Simulation summary

| compound | symmetry | system | theory | result |
|---|---|---|---|---|
| orthorhombic RbV₂SbO₈ | Pnma, No. 62 | - | r2SCAN meta-GGA | principal component of the electric field gradient at the rubidium site 2.36 ×10²¹ V/m²; η_Q(Rb) 0.44; magnitude of the Rb quadrupole coupling constant 7.60 MHz; highest nuclear quadrupole resonance frequency of rubidium 3.92 MHz; principal component of the electric field gradient at the antimony site 1.49 ×10²¹ V/m²; η_Q(Sb) 0.42 |
| tetragonal BaSr₃Sb₂O | I4mm, No. 107 | conduction electrons | HSE06 with spin–orbit coupling | thermopower at 600 K for a doping level of 1e+18 cm⁻³ -428 uV/K; thermopower at 600 K for a doping level of 1e+19 cm⁻³ -236 uV/K; thermopower at 600 K for a doping level of 1e+20 cm⁻³ -87 uV/K |